We ran DFT-PBE on TaOs<sub>2</sub> in I4/mmm, tetragonal and found that its cell volume (6 atoms) is 94.20 Å³.
We ran DFT-PBEsol on CdHgSe2 in R3m and found that its unit cell volume (hexagonal axes) is 343.5 Å³ and its number of atoms in the cell is 12.
We ran DFT-HSE06 on BaGe<sub>6</sub> in Cmcm, orthorhombic and found that its cell volume is 671.4 Å³ and its number of atoms in the cell is 28.
We ran DFT-PBEsol on Pt<sub>3</sub>Ag in I4/mmm, tetragonal and found that its cell volume V (Z = 2) is 122.5 Å³.
When VGe<sub>2</sub>Sb in R3m, rhombohedral is calculated with DFT (LDA), the unit cell volume (hexagonal axes, Z = 3) is 225.3 Å³.
We ran MACE-MPA-0 (machine-learned potential) on MgLaScO<sub>4</sub> in I4mm, tetragonal and found that its unit cell volume (14 atoms) is 176.8 Å³.
When Y<sub>3</sub>BiO<sub>7</sub> in Cmcm, orthorhombic is calculated with SevenNet-0 (machine-learned potential), the unit cell volume is 630.6 Å³ and the number of formula units Z is 4.
When AgScSnS4 in Imma is calculated with PET-OMAD-S (machine-learned potential), the volume of the conventional unit cell is 604.6 Å³, the number of atoms in the cell is 28 and the volume per atom is 21.59 Å³.
When C<sub>6</sub>H<sub>12</sub>F<sub>6</sub>N<sub>2</sub>OSi in P2<sub>1</sub>, monoclinic is calculated with r2SCAN+rVV10, the cell volume V (Z = 2) is 487.2 Å³ and the volume per atom is 8.700 Å³.
We ran DFT-r2SCAN on CaYNi<sub>4</sub> in Immm, orthorhombic and found that its volume of the unit cell is 207.5 Å³ and its number of atoms in the cell is 12.
We ran MACE-MPA-0 (machine-learned potential) on Rh<sub>2</sub>Si in Pnma, orthorhombic and found that its cell volume (12 atoms) is 160.5 Å³.
We ran DFT (LDA) on Fe in Fm-3m (remark: doubtful) and found that its unit cell volume (4 atoms) is 38.61 Å³.
When nitinol (TiNi) in Imma, orthorhombic is calculated with DFT-r2SCAN, the volume of the conventional unit cell (16 atoms) is 219.0 Å³.
We ran r2SCAN+D4 on rutile MgF2 in P42/mnm and found that its cell volume (6 atoms) is 64.62 Å³ and its volume per atom is 10.77 Å³.
When Mg<sub>4</sub>TaNbO<sub>9</sub> in P3c1, trigonal is calculated with DFT-PBEsol, the unit cell volume (Z = 2) is 322.3 Å³.
When LaPdBi in P-4m2, tetragonal is calculated with r2SCAN+rVV10, the unit cell volume is 493.2 Å³ and the number of formula units Z is 6.